DFT results

Q: What does r2SCAN give for tetragonal Ti<sub>3</sub>Mn<sub>2</sub>In in P4/mmm?
A: The perceptual lightness L* is 82, the CIELAB a* (+ red, − green) is -1, the colour coordinate b* is -1 and the colour coordinate C* (CIELAB) is 2.

Task: estimate the r2SCAN result for orthorhombic Cu<sub>2</sub>AsTeSe<sub>2</sub> in Cmc2<sub>1</sub>.
Answer: perceptual lightness L* 69, CIELAB a* (+ red, − green) -4, colour coordinate b* -3 and colour coordinate C* (CIELAB) 5

Task: estimate the r2SCAN result for orthorhombic Y<sub>2</sub>In<sub>3</sub>Sn<sub>3</sub> in Pmmm.
Answer: perceptual lightness L* 88, CIELAB a* (+ red, − green) -1, colour coordinate b* 2 and colour coordinate C* (CIELAB) 3

Q: What does r2SCAN give for cubic AgIr<sub>2</sub>S<sub>4</sub> in Fd-3m?
A: The perceptual lightness L* is 62, the CIELAB a* (+ red, − green) is 0.00, the colour coordinate b* is -6 and the colour coordinate C* (CIELAB) is 6.